{"compound": "tetragonal Al₂AsP", "space_group": "I-42d", "method": "DD-r2SCANH with spin-orbit coupling", "calculated band gap [eV]": 2.37}
{"compound": "tetragonal CdZnS₂", "space_group": "P-4m2", "system": "+2.4% biaxial strain in the (001) plane", "method": "DFT (PBEsol)", "lowest optical phonon at the zone centre (negative if imaginary) [cm⁻¹]": 70.01}
{"compound": "RbPt2CdIn", "space_group": "I-4m2", "method": "r2SCAN meta-GGA", "density [g/cm³]": 9.66, "cohesive energy [eV/atom]": 3.44, "states at Fermi level [per eV per atom]": 0.38}
{"compound": "tetragonal TiWRuCu", "space_group": "P4mm", "method": "DFT-LDA", "remark": "doubtful: it includes the strain energy of another functional's geometry", "energy of formation [eV per atom]": -0.08}
{"compound": "orthorhombic Ba₂SrZr₃O₉", "space_group": "Pmm2", "method": "PBEsol+U", "calculated band gap [eV]": 3.02}
{"compound": "tetragonal Ta₅NiH₄", "space_group": "P-4m2", "method": "r2SCAN meta-GGA", "energy of formation [eV per atom]": -0.11}
{"compound": "trigonal CdSb₈As", "space_group": "P3m1", "system": "no spin", "method": "r2SCAN+rVV10", "calculated band gap [eV]": 0.00}
{"compound": "B2 MgPd", "system": "+2% biaxial strain in the (001) plane, other dimensions held", "method": "MS2", "remark": "doubtful", "mean Fermi velocity [10⁵ m/s]": 6.072, "energy relative to the unstrained cell [meV/atom]": 6.214}